{"formula": "cubic CaPo", "sg": "Fm-3m", "xc": "r²SCAN+rVV10", "root-mean-square displacement of Ca along one axis at 0 K [Å]": 0.056, "root-mean-square displacement of Po along one axis at 0 K [Å]": 0.037}
{"formula": "monoclinic MnPSe3", "sg": "C2/m", "xc": "r²SCAN+rVV10", "root-mean-square displacement of Mn along one axis at 0 K [Å]": 0.054, "root-mean-square displacement of P along one axis at 0 K [Å]": 0.047, "root-mean-square displacement of Se along one axis at 0 K [Å]": 0.045}
{"formula": "monoclinic Cs5TlCl6", "sg": "C2/m", "xc": "r²SCAN+rVV10", "root-mean-square displacement of Cs along one axis at 0 K [Å]": 0.054, "root-mean-square displacement of Tl along one axis at 0 K [Å]": 0.050, "root-mean-square displacement of Cl along one axis at 0 K [Å]": 0.073}
{"formula": "orthorhombic Be2PN3", "sg": "Cmc2_1", "xc": "r2SCAN meta-GGA", "root-mean-square displacement of Be along one axis at 0 K [Å]": 0.057, "root-mean-square displacement of P along one axis at 0 K [Å]": 0.035, "root-mean-square displacement of N along one axis at 0 K [Å]": 0.046}
{"formula": "La3NiGaS7", "sg": "P63", "xc": "r2SCAN meta-GGA", "root-mean-square displacement of La along one axis at 0 K [Å]": 0.038, "root-mean-square displacement of Ni along one axis at 0 K [Å]": 0.048, "root-mean-square displacement of Ga along one axis at 0 K [Å]": 0.043, "root-mean-square displacement of S along one axis at 0 K [Å]": 0.053}
{"formula": "LiCu(SO4)F", "sg": "C2/c", "xc": "r2SCAN meta-GGA", "root-mean-square displacement of Li along one axis at 0 K [Å]": 0.100, "root-mean-square displacement of Cu along one axis at 0 K [Å]": 0.045, "root-mean-square displacement of S along one axis at 0 K [Å]": 0.042, "root-mean-square displacement of O along one axis at 0 K [Å]": 0.063, "root-mean-square displacement of F along one axis at 0 K [Å]": 0.064}
{"formula": "orthorhombic V3O5F", "sg": "Pmn2_1", "xc": "r²SCAN+U", "root-mean-square displacement of V along one axis at 0 K [Å]": 0.038, "root-mean-square displacement of O along one axis at 0 K [Å]": 0.054, "root-mean-square displacement of F along one axis at 0 K [Å]": 0.057}
{"formula": "D019 WIr3", "xc": "r2SCAN meta-GGA", "root-mean-square displacement of W along one axis at 0 K [Å]": 0.025, "root-mean-square displacement of Ir along one axis at 0 K [Å]": 0.025}
{"formula": "rhombohedral MgSnF6", "sg": "R-3", "xc": "r2SCAN meta-GGA", "root-mean-square displacement of Mg along one axis at 0 K [Å]": 0.051, "root-mean-square displacement of Sn along one axis at 0 K [Å]": 0.034, "root-mean-square displacement of F along one axis at 0 K [Å]": 0.065}
{"formula": "monoclinic NaP4N7", "sg": "C2/c", "xc": "r2SCAN meta-GGA", "root-mean-square displacement of Na along one axis at 0 K [Å]": 0.067, "root-mean-square displacement of P along one axis at 0 K [Å]": 0.037, "root-mean-square displacement of N along one axis at 0 K [Å]": 0.052}
{"formula": "Ca3Al2Ge3O12 garnet", "xc": "r2SCAN meta-GGA", "root-mean-square displacement of Ca along one axis at 0 K [Å]": 0.045, "root-mean-square displacement of Al along one axis at 0 K [Å]": 0.043, "root-mean-square displacement of Ge along one axis at 0 K [Å]": 0.033, "root-mean-square displacement of O along one axis at 0 K [Å]": 0.052}
{"formula": "Sc2Te3", "sg": "P-31c", "xc": "r²SCAN+rVV10", "root-mean-square displacement of Sc along one axis at 0 K [Å]": 0.049, "root-mean-square displacement of Te along one axis at 0 K [Å]": 0.039}